Q: What does r2SCAN give for Al$_{14}$Ca$_{12}$O$_{33}$ [#82]?
A: The electron mass (in the ab plane) is 0.54 m_e and the electron mass (along c) is 0.56 m_e.